r2SCAN with HSE06 band edges run on Ta2Si/4H-SiC(000-1) stack (remark: this method failed its lab check) finished: electron barrier height = 1.32 eV, hole barrier height = 1.81 eV
r2SCAN with HSE06 band edges run on Ti5Ge3 on Si(111) finished: electron barrier height = 0.41 eV, hole barrier height = 0.71 eV
r2SCAN+rVV10 with HSE06 band edges run on Ag(111)–rock salt-structured NaCl(001) interface finished: electron barrier height = 2.85 eV; vs experimental value: Ag on NaCl: Schottky barrier for electrons = 4.3 eV (single crystal, internal photoemission threshold)
r2SCAN+rVV10 with HSE06 band edges run on R-3m Y2C(0001) on P63/mmc BaAgSb(10-10), fit 2 (remark: this method failed a lab check: a barrier's change between two metals on one substrate) finished: electron barrier height = 0.485 eV, hole barrier height = -0.130 eV
r2SCAN+rVV10 with HSE06 band edges run on RuB2(100)/rhombohedral Al2O3(0001) (remark: this method failed a lab check: a barrier's change between two metals on one substrate) finished: electron barrier height = 4.65 eV, hole barrier height = 3.54 eV
r2SCAN+rVV10 with HSE06 band edges run on 1L MoS2 on a Sn(101) electrode (remark: this method failed a lab check: a barrier's change between two contacts, against spectra) finished: electron barrier height = 0.343 eV, hole barrier height = 1.73 eV
r2SCAN with HSE06 band edges run on PdAs2/diamond(100) stack (remark: this method failed its lab check) finished: electron barrier height = 4.18 eV, hole barrier height = 1.12 eV
r2SCAN with HSE06 band edges run on V2Ga5/β-Ga2O3(100) stack (remark: this method failed its lab check) finished: electron barrier height = 0.27 eV, hole barrier height = 3.92 eV
r2SCAN with HSE06 band edges run on Pt2Si/Si(111) stack, with Cl segregation (remark: this method failed its lab check) finished: electron barrier height = 0.56 eV, hole barrier height = 0.56 eV
r2SCAN+rVV10 with HSE06 band edges run on In(101)/SrMg2As2(0001) (remark: this method failed a lab check: a barrier's change between two metals on one substrate) finished: electron barrier height = 0.95 eV, hole barrier height = 0.91 eV
r2SCAN+rVV10 with HSE06 band edges run on V5Si3(101)/BaAl2O4(0001) (remark: this method failed a lab check: a barrier's change between two metals on one substrate) finished: electron barrier height = 1.39 eV, hole barrier height = 4.25 eV
r2SCAN with HSE06 band edges run on TaN/ZnTe(001) stack (remark: this method failed a lab check: a barrier's change between two contacts on one III–V crystal; this method failed a lab check: a barrier's change between two nitrides or other such compounds on Si or Ge) finished: electron barrier height = 1.37 eV, hole barrier height = 0.59 eV
r2SCAN+rVV10 with HSE06 band edges run on Ti5Te4(110)/BeTe(110) (remark: this method failed a lab check: a barrier's change between two metals on one substrate) finished: electron barrier height = 0.676 eV, hole barrier height = 1.71 eV
r2SCAN+rVV10 with HSE06 band edges run on I4/mcm Hf2Si(101) on R-3c Al2O3(11-23), fit 2 (remark: this method failed a lab check: a barrier's change between two metals on one substrate) finished: electron barrier height = 4.00 eV, hole barrier height = 4.20 eV
r2SCAN+rVV10 with HSE06 band edges run on BaNbO3(111)/CaSnF6(11-20), lattice match 2 (remark: this method failed a lab check: a barrier's change between two metals on one substrate) finished: electron barrier height = 0.620 eV, hole barrier height = 7.35 eV
r2SCAN+rVV10 with HSE06 band edges run on monoclinic MoO2(010)/GaP(110) (remark: this method failed a lab check: a barrier's change between two metals on one substrate) finished: electron barrier height = 1.28 eV, hole barrier height = 0.93 eV